## triclinic CuCo₄O₅ (space group P1̄)
harmonic phonons (r2SCAN+U+rVV10, with PBEsol+U's Born charges) results
ω_upper/ω_lower of the lowest-lying phonon gap (r2SCAN+U, 1 if none): 1
phonon zero-point energy E_ZP from r2SCAN with a Hubbard U correction: 55.3 meV atom⁻¹
vibrational entropy at 298 K (r2SCAN+U): 209 J/(mol K)
harmonic lattice specific heat at T = 298 K at the r²SCAN+U level: 207 J/(mol K)
harmonic volumetric heat capacity at 298 K (dispersion-corrected r2SCAN+U): 3.60 MJ/(m³·K)

## tetragonal Ti₃Te₂ (space group I4/mmm)
r2SCAN+rVV10 results
ΔE_hull: 75 meV atom⁻¹
atomisation energy per atom: 4.59 eV per atom
DOS at E_F: 0.68 per eV per atom
Sommerfeld parameter γ from the bare DOS at E_F: 8.05 mJ/(mol K²)
D_calc: 6.01 g/cc
DFT+SOC formation energy: -0.636 eV per atom